DFT (r2SCAN) run on intermetallic Sr4CaAl9 (space group R-3m) finished: mean Bader basin volume (Sr) = 20.0 Å³, mean Bader basin volume (Ca) = 18.6 Å³, mean Bader basin volume (Al) = 27.7 Å³